First-principles data

Q: What does r²SCAN+rVV10 give for Bi2Se (space group P-3m1, no. 164)?
A: The unit cell volume is 1145 Å³ and the number of atoms in the cell is 36.

Task: estimate the PBEsol+D3(BJ) result for tetragonal SiS2.
Answer: unit cell volume 242.8 Å³ and number of formula units Z 4